Computed values

crystal  space group  case  functional  remark  result
AuO4Sb  Cc  T = 600 K  DFT (r2SCAN)  -  percentage ratio of third-order to harmonic forces under classical thermal sampling 20; four-phonon percentage of the total scattering rate of heat-carrying phonons 27; percentage contribution of tunneling to thermal conductivity 11
YNiBi(110)/AgGaTe2(101) interface  -  -  r2SCAN+rVV10  -  W_sep 1.28 J/m^2; shortest film–substrate distance 2.57 Å; interface dipole Δ -0.73 eV
AuCl8Hg2Rb  P-1  -  r2SCAN+rVV10  -  3p orbital population per Cl atom (occupied states) 5.5; band center ε_3p − E_VBM of occupied Cl states -1.64 eV
Ag2SnGeS4  Pmn21  -  DFT (r2SCAN)  -  phonon free energy Fph(50 K) 30 meV per atom; phonon free energy Fph(100 K) 24 meV per atom; phonon free energy Fph(200 K) 0.0 meV per atom; phonon free energy Fph(298 K) -35 meV per atom; phonon free energy Fph(600 K) -183 meV per atom; phonon free energy Fph(1000 K) -438 meV per atom
baylissite (K2Mg(CO3)2·4H2O)  -  -  hybrid DFT (HSE06)  -  calculated VBM–CBM gap 6.8 eV
F6LiV2  P4_2/mnm  -  r2SCAN+U  -  N(EF) 0.25 per eV per atom
GeSSb4Te6  P-3m1  -  r2SCAN+rVV10  -  elastic stiffness C11 85.8 GPa; elastic stiffness C12 20.6 GPa; elastic stiffness C13 19.5 GPa; elastic stiffness C33 38.1 GPa; elastic stiffness C44 20.5 GPa; elastic stiffness C14 10.1 GPa
ordered Hg0.5Cd0.5S0.5Te0.5  R3m  +1% equibiaxial strain in (0001)  rev-vdW-DF2  without LO-TO splitting  top zone-centre optical mode 245 cm^-1
As2Mg2O8Sr  P-1  -  DFT (r2SCAN)  without LO-TO splitting  top zone-centre optical mode 902 cm^-1
Cl6CsPdPu  P312  -  r2SCAN+U  -  band center ε_5f − E_VBM of occupied Pu states -0.56 eV; 3p orbital population per Cl atom (occupied states) 5.4; band center ε_3p − E_VBM of occupied Cl states -2.80 eV
IrPt3  Pm-3m  -  DFT (r2SCAN)  -  calculated density 21.50 g cm⁻³; average nearest-neighbor distance ⟨dNN⟩ 2.769 Å; unit-cell parameter a 3.916 Å; average distance from the Pt site to its 12 nearest neighbors 2.769 Å
ordered zinc-blende In0.5Ga0.5As  P-4m2  interstitial Na diffusion, q=+1  hybrid DFT (HSE06)  -  E_mig within the (0 0 1) plane 0.81 eV